Calculated properties

| Formula | Symmetry | Functional | Result |
|---|---|---|---|
| monoclinic Ag2Al | C2/m, #12 | r²SCAN | conventional cell volume (12 atoms) 198.7 Å³ |
| orthorhombic CsLu7Se11 | Cmce, #64 | r²SCAN0 | volume of the conventional unit cell 4358 Å³; number of atoms in the cell 152 |